Q: What does r2SCAN give for Ba2Mg5Ag4 in Fmmm?
A: The formation energy from the elements is -0.16 eV per atom.

Task: estimate the r²SCAN+rVV10 result for tetragonal Mg3SnSe4 in I-42m.
Answer: formation energy from the elements -1.07 eV per atom

Q: What does LDA give for Ca4GaP in P4/mmm?
A: The formation energy from the elements is -0.64 eV per atom.

Q: What does r²SCAN+rVV10 give for cubic Ti7WN8 in Fm-3m?
A: The formation energy from the elements is -1.79 eV per atom.

Task: estimate the r2SCAN result for monoclinic LaYW2C3 in Cm.
Answer: formation energy from the elements -0.30 eV per atom

Task: estimate the MACE-MPA-0 (a learned potential that was trained on PBE), at its own relaxed structure and not DFT's result for FeB-type HfSi.
Answer: formation energy from the elements -0.83 eV per atom
Experiment gives HfSi (Pnma) a formation enthalpy of -34 kcal/mol, or -0.737 eV/atom (298 K, listed as formation energy).

Task: estimate the r2SCAN result for ScZrCSe in P-3m1.
Answer: formation energy from the elements -1.39 eV per atom

Task: estimate the rev-vdW-DF2 result for InSb3S2Te4 in Pm.
Answer: formation energy from the elements -0.20 eV per atom

Task: estimate the r2SCAN result for monoclinic BaSc8As2Se8 in P2/m.
Answer: formation energy from the elements -1.89 eV per atom

Task: estimate the r2SCAN result for CuBe2B in Pnma.
Answer: formation energy from the elements 0.00 eV per atom

Task: estimate the r2SCAN result for monoclinic Ca3Fe2Ge4 in C2/m.
Answer: formation energy from the elements -0.45 eV per atom

Q: What does BLYP give for rhombohedral In2Al3N3P2 in R3m (remark: doubtful: it includes the strain energy of another functional's geometry)?
A: The formation energy from the elements is -0.42 eV per atom.

Task: estimate the r²SCAN+U result for orthorhombic SrYCr2O8 in F222.
Answer: formation energy from the elements -2.58 eV per atom

Task: estimate the PBEsol result for WRu3NiSi5 in P4mm.
Answer: formation energy from the elements -0.48 eV per atom

Q: What does PET-MAD-S 1.6 (machine-learned potential) give for tetragonal TaW7 in I4/mmm?
A: The formation energy from the elements is -0.04 eV per atom.

Q: What does r2SCAN give for Hf2RuCu in Fm-3m?
A: The formation energy from the elements is -0.43 eV per atom.